Simulation summary

Crystal, Space group, Theory, Result, lab value
La12Co6In, "Im-3, no. 204", r2SCAN, energy above the hull (EAH) 54 meV atom⁻¹; cohesive energy per atom 4.18 eV/atom; density of states at the Fermi level 0.83 per eV per atom; γ_band 37.0 mJ/(mol K²); density ρ 6.69 g/cm^3, -
SnTe2, "P-3m1, no. 164", r2SCAN+rVV10, energy above the hull (EAH) 50 meV atom⁻¹; cohesive energy per atom 2.97 eV/atom; density of states at the Fermi level 0.32 per eV per atom; γ_band 2.25 mJ/(mol K²); density ρ 6.42 g/cm^3; formation energy per atom including spin-orbit coupling -0.149 eV/atom, -
RhIr5Al6, Cmmm, r2SCAN, energy above the hull (EAH) 0.0 meV atom⁻¹; cohesive energy per atom 6.28 eV/atom; density of states at the Fermi level 0.23 per eV per atom; γ_band 6.4 mJ/(mol K²); density ρ 12.68 g/cm^3; formation energy per atom including spin-orbit coupling -1.037 eV/atom, -
TaMoFe4, "P-3m1, no. 164", r2SCAN, energy above the hull (EAH) 94 meV atom⁻¹; cohesive energy per atom 5.35 eV/atom; density of states at the Fermi level 0.79 per eV per atom; γ_band 11.10 mJ/(mol K²); density ρ 10.45 g/cm^3; formation energy per atom including spin-orbit coupling 0.022 eV/atom, -
Mn2Co4GaAl, P4/mmm, r2SCAN, energy above the hull (EAH) 7 meV atom⁻¹; cohesive energy per atom 4.26 eV/atom; density of states at the Fermi level 0.52 per eV per atom; γ_band 9.76 mJ/(mol K²); density ρ 8.06 g/cm^3, -
cubic PdS2, -, r2SCAN, energy above the hull (EAH) 75 meV atom⁻¹; cohesive energy per atom 3.61 eV/atom; density of states at the Fermi level 0.61 per eV per atom; γ_band 4.32 mJ/(mol K²); density ρ 5.44 g/cm^3, PdS2 (Pbca): density 4.75 g/cm³
La6SbAs2P3, "C2/m, no. 12", r2SCAN+rVV10, energy above the hull (EAH) 22 meV atom⁻¹; cohesive energy per atom 5.50 eV/atom; density of states at the Fermi level 0.04 per eV per atom; γ_band 1.2 mJ/(mol K²); density ρ 5.64 g/cm^3; formation energy per atom including spin-orbit coupling -1.756 eV/atom, -
BaPt2Zn4, "P4_2/mnm, no. 136", r2SCAN, energy above the hull (EAH) 4 meV atom⁻¹; cohesive energy per atom 3.35 eV/atom; density of states at the Fermi level 0.27 per eV per atom; γ_band 4.41 mJ/(mol K²); density ρ 10.12 g/cm^3; formation energy per atom including spin-orbit coupling -0.566 eV/atom, -
CeCoGe, P4/nmm, r2SCAN, energy above the hull (EAH) 9 meV atom⁻¹; cohesive energy per atom 4.78 eV/atom; density of states at the Fermi level 1.23 per eV per atom; γ_band 8.67 mJ/(mol K²); density ρ 7.68 g/cm^3, -
Zr2CuBi3, "P-4m2, no. 115", r2SCAN, energy above the hull (EAH) 96 meV atom⁻¹; cohesive energy per atom 3.93 eV/atom; density of states at the Fermi level 0.63 per eV per atom; γ_band 8.94 mJ/(mol K²); density ρ 10.09 g/cm^3; formation energy per atom including spin-orbit coupling -0.214 eV/atom, -
PuCm2O6, P-3m1, r2SCAN+U, energy above the hull (EAH) 0.0 meV atom⁻¹; density of states at the Fermi level 0.30 per eV per atom; γ_band 0.84 ×10⁻⁴ k_B/K per atom; density ρ 11.63 g/cm^3; total magnetic moment 16 μB per formula unit, -
Y8S7, "Fm-3m, no. 225", r2SCAN, energy above the hull (EAH) 2 meV atom⁻¹; cohesive energy per atom 5.69 eV/atom; density of states at the Fermi level 0.54 per eV per atom; γ_band 19.1 mJ/(mol K²); density ρ 4.66 g/cm^3, -
Bi2Co2O7, "Fd-3m, no. 227", r2SCAN+U, energy above the hull (EAH) 154 meV atom⁻¹; density of states at the Fermi level 0.14 per eV per atom; γ_band 3.6 mJ/(mol K²); density ρ 8.73 g/cm^3; formation energy per atom including spin-orbit coupling -0.967 eV/atom, -
La2NiCuCd4, Amm2, r2SCAN, energy above the hull (EAH) 2 meV atom⁻¹; cohesive energy per atom 2.93 eV/atom; density of states at the Fermi level 0.35 per eV per atom; γ_band 6.64 mJ/(mol K²); density ρ 8.01 g/cm^3, -
Y6Zn23, "Fm-3m, no. 225", r2SCAN, energy above the hull (EAH) 19 meV atom⁻¹; cohesive energy per atom 2.38 eV/atom; density of states at the Fermi level 0.31 per eV per atom; γ_band 21.2 mJ/(mol K²); density ρ 6.82 g/cm^3, -
ZrMnSi, "P-62m, no. 189", r2SCAN, energy above the hull (EAH) 10 meV atom⁻¹; cohesive energy per atom 5.29 eV/atom; density of states at the Fermi level 0.40 per eV per atom; γ_band 2.82 mJ/(mol K²); density ρ 5.92 g/cm^3, -
Mg2Ag3Ga2, "Immm, no. 71", r2SCAN, energy above the hull (EAH) 54 meV atom⁻¹; cohesive energy per atom 2.62 eV/atom; density of states at the Fermi level 0.29 per eV per atom; γ_band 4.76 mJ/(mol K²); density ρ 6.75 g/cm^3, -
Ti5AuGa2, "I4/mcm, no. 140", r2SCAN, energy above the hull (EAH) 68 meV atom⁻¹; cohesive energy per atom 4.48 eV/atom; density of states at the Fermi level 0.63 per eV per atom; γ_band 11.92 mJ/(mol K²); density ρ 7.14 g/cm^3; formation energy per atom including spin-orbit coupling -0.432 eV/atom, -
Chevrel-phase UMo6S8, -, r2SCAN, energy above the hull (EAH) 0.0 meV atom⁻¹; cohesive energy per atom 5.21 eV/atom; density of states at the Fermi level 0.42 per eV per atom; γ_band 14.7 mJ/(mol K²); density ρ 6.47 g/cm^3; formation energy per atom including spin-orbit coupling -1.006 eV/atom, -
Au2HfTe3, "P2_1/m, no. 11", r2SCAN+rVV10, energy above the hull (EAH) 66 meV atom⁻¹; cohesive energy per atom 4.09 eV/atom; density of states at the Fermi level 0.12 per eV per atom; γ_band 1.62 mJ/(mol K²); density ρ 9.69 g/cm^3; formation energy per atom including spin-orbit coupling -0.450 eV/atom, -
Co2Ni9Ga, "P4/mmm, no. 123", r2SCAN, energy above the hull (EAH) 18 meV atom⁻¹; cohesive energy per atom 4.60 eV/atom; density of states at the Fermi level 0.73 per eV per atom; γ_band 20.8 mJ/(mol K²); density ρ 9.19 g/cm^3, -
Rb3AgZn2F9, "P-3m1, no. 164", r2SCAN, energy above the hull (EAH) 18 meV atom⁻¹; cohesive energy per atom 3.61 eV/atom; density of states at the Fermi level 0.17 per eV per atom; γ_band 6.0 mJ/(mol K²); density ρ 5.01 g/cm^3, -
Sc6InAs2Te3, C2/m, r2SCAN, energy above the hull (EAH) 84 meV atom⁻¹; cohesive energy per atom 4.52 eV/atom; density of states at the Fermi level 0.40 per eV per atom; γ_band 11.3 mJ/(mol K²); density ρ 5.33 g/cm^3; formation energy per atom including spin-orbit coupling -1.261 eV/atom, -
Ca2Co4Ge3P, "P4mm, no. 99", r2SCAN, energy above the hull (EAH) 0.0 meV atom⁻¹; cohesive energy per atom 4.33 eV/atom; density of states at the Fermi level 0.40 per eV per atom; γ_band 9.5 mJ/(mol K²); density ρ 6.05 g/cm^3, -